A potassium vacancy in KBePO$_{4}$ in Pna2$_{1}$, #33 (optimal growth conditions for forming the defect) was studied in r²SCAN with HSE06 band edges (remark: further charges may be stable), where its E$_{form}$ at the VBM (q = 0) equals 1.22 eV and its E$_{form}$ at the VBM (q = -1) equals 2.92 eV.